Computed values

Q: What does r²SCAN give for NbAm₃O₆ [No. 14]?
A: The electrons per atom (filled shells, O 2p) is 4.8 and the band centre from the valence band top (filled shells, O 2p) is -5.03 eV.

Task: estimate the MACE-MPA-0 (machine-learned potential) result for Be₂HgCdS₄ [No. 121].
Answer: shear modulus (Hill average) 28.83 GPa, Young's modulus (Hill average) 75.12 GPa, elastic constant C11 84.64 GPa, elastic constant C12 47.63 GPa, elastic constant C13 51.53 GPa and elastic constant C33 105.0 GPa

Task: estimate the EAM (force field) result for Ni₃Fe₂ [No. 139].
Answer: lowest optical phonon at the zone centre (negative if imaginary) 123.9 cm⁻¹

Q: What does r²SCAN give for a neutral vacancy on the Ge sublattice (VGe) in La₃Ge₆N₁₁ [No. 100] (site 4c at 0.38 0.88 0.06, Ge-rich)?
A: The change of net moment is 0.0 μB.

Task: estimate the r2SCAN+rVV10 result for the In₂Ir₃Li₃ (100) surface [No. 115].
Answer: surface energy 1.60 J/m²

Q: What does HSE06 + spin-orbit coupling give for Pt₂SeS [No. 115]?
A: The undoped Seebeck coefficient (900 K) is -153 μV/K.

Q: What does r2SCAN + spin-orbit coupling give for electrons in the conduction band of RhAuS₂ [No. 166] (remark: The undoped crystal's own electrons and holes change the coefficient by 10 μV/K or more up to 10¹⁹ per cm³ at 900 K, and the second set's often at heavier doping and lower temperature too. Those values hang on the gap, and on giving electrons and holes the same relaxation time. r2SCAN usually makes a gap too narrow. HSE06 gives these bands a gap of 1.53 eV)?
A: The highest power factor over relaxation time (300 K) is 17 ×10¹⁰ W/(m K² s), the highest power factor over relaxation time (600 K) is 47 ×10¹⁰ W/(m K² s) and the highest power factor over relaxation time (900 K) is 91 ×10¹⁰ W/(m K² s).

Q: What does r²SCAN give for Mg8CuGa2 [C2/m]?
A: The colour CIELAB (L*) is 90, the colour CIELAB (a*) is 0.00, the colour CIELAB (b*) is -2 and the colour CIELAB (C*) is 2.